First-principles data

Within TM, Co2Ru2GeSi (space group P4mm, No. 99) (remark: doubtful) is found to have a unit cell volume of 80.42 Å³ and a number of formula units Z of 1. PrFe2Ge2 (space group I4/mmm, No. 139) was studied in MACE-MPA-0 (machine-learned potential) (remark: doubtful: it relaxed to a cell whose proportions differ from the given one's by over 8%), where its unit cell volume (Z = 2) equals 171.2 Å³.